Computed values

We ran PBEsol+DMFT at 600 K, paramagnetic on Ni2ZrRuCl12 in Pc and found that its largest DMFT instantaneous local moment m_inst along the spin quantisation axis is 2.06 Bohr magnetons and its largest long-lived local moment along one axis in paramagnetic DMFT is 1.90 Bohr magnetons.